Computed values

r2SCAN run on Ag2MgSnS4 in P-42m finished: phonon entropy at 50 K = 55.2 J/(mol K), phonon entropy at 100 K = 117.6 J/(mol K), phonon entropy at 200 K = 216.0 J/(mol K), phonon entropy at 298 K = 286.4 J/(mol K), phonon entropy at 600 K = 419.2 J/(mol K), phonon entropy at 1000 K = 519.2 J/(mol K)
r2SCAN run on orthorhombic BaNi2P4 finished: phonon entropy at 50 K = 15.4 J/(mol K), phonon entropy at 100 K = 53.2 J/(mol K), phonon entropy at 200 K = 128.1 J/(mol K), phonon entropy at 298 K = 186.2 J/(mol K), phonon entropy at 600 K = 299.6 J/(mol K), phonon entropy at 1000 K = 387.1 J/(mol K)
r2SCAN+rVV10 run on LaScSb in I4/mmm finished: phonon entropy at 50 K = 15.6 J/(mol K), phonon entropy at 100 K = 46.5 J/(mol K), phonon entropy at 200 K = 90.9 J/(mol K), phonon entropy at 298 K = 119.4 J/(mol K), phonon entropy at 600 K = 170.7 J/(mol K), phonon entropy at 1000 K = 208.8 J/(mol K)
r2SCAN run on Cl3 Nd3 O6 U1 in P63/m, no. 176 finished: phonon entropy at 50 K = 34 J/(mol K), phonon entropy at 100 K = 109 J/(mol K), phonon entropy at 200 K = 244 J/(mol K), phonon entropy at 298 K = 347 J/(mol K), phonon entropy at 600 K = 554 J/(mol K), phonon entropy at 1000 K = 715 J/(mol K)
r2SCAN run on P2 Sr1 Zn2 in P-3m1, no. 164 finished: phonon entropy at 50 K = 14.5 J/(mol K), phonon entropy at 100 K = 51.5 J/(mol K), phonon entropy at 200 K = 115.0 J/(mol K), phonon entropy at 298 K = 159.5 J/(mol K), phonon entropy at 600 K = 243.5 J/(mol K), phonon entropy at 1000 K = 306.5 J/(mol K)
r2SCAN run on H8 Li3 N4 Na1 in I-4, no. 82 finished: phonon entropy at 50 K = 14 J/(mol K), phonon entropy at 100 K = 51 J/(mol K), phonon entropy at 200 K = 141 J/(mol K), phonon entropy at 298 K = 222 J/(mol K), phonon entropy at 600 K = 406 J/(mol K), phonon entropy at 1000 K = 563 J/(mol K)
r2SCAN run on F10 Fr1 Y3 in Fm-3m, no. 225 finished: phonon entropy at 50 K = 27 J/(mol K), phonon entropy at 100 K = 97 J/(mol K), phonon entropy at 200 K = 244 J/(mol K), phonon entropy at 298 K = 358 J/(mol K), phonon entropy at 600 K = 587 J/(mol K), phonon entropy at 1000 K = 760 J/(mol K)
r2SCAN run on rammelsbergite (NiAs2) in Pnnm, no. 58 finished: phonon entropy at 50 K = 5.1 J/(mol K), phonon entropy at 100 K = 23.4 J/(mol K), phonon entropy at 200 K = 60.0 J/(mol K), phonon entropy at 298 K = 86.4 J/(mol K), phonon entropy at 600 K = 136.2 J/(mol K), phonon entropy at 1000 K = 174.0 J/(mol K)
r2SCAN run on Cu8Ga2Al in C2/m finished: phonon entropy at 50 K = 28 J/(mol K), phonon entropy at 100 K = 112 J/(mol K), phonon entropy at 200 K = 260 J/(mol K), phonon entropy at 298 K = 360 J/(mol K), phonon entropy at 600 K = 544 J/(mol K), phonon entropy at 1000 K = 684 J/(mol K)
r2SCAN run on perovskite ZnGeO3 in Pnma, no. 62 finished: phonon entropy at 50 K = 4.0 J/(mol K), phonon entropy at 100 K = 19.5 J/(mol K), phonon entropy at 200 K = 56.0 J/(mol K), phonon entropy at 298 K = 89.5 J/(mol K), phonon entropy at 600 K = 163.5 J/(mol K), phonon entropy at 1000 K = 224.0 J/(mol K)
r2SCAN run on Ag1 Co1 Cr4 Se8 in F-43m, no. 216 finished: phonon entropy at 50 K = 48 J/(mol K), phonon entropy at 100 K = 155 J/(mol K), phonon entropy at 200 K = 342 J/(mol K), phonon entropy at 298 K = 468 J/(mol K), phonon entropy at 600 K = 704 J/(mol K), phonon entropy at 1000 K = 881 J/(mol K)
r2SCAN run on L12-ordered CuAu3 finished: phonon entropy at 50 K = 36.0 J/(mol K), phonon entropy at 100 K = 85.6 J/(mol K), phonon entropy at 200 K = 148.4 J/(mol K), phonon entropy at 298 K = 187.2 J/(mol K), phonon entropy at 600 K = 256.4 J/(mol K), phonon entropy at 1000 K = 307.2 J/(mol K)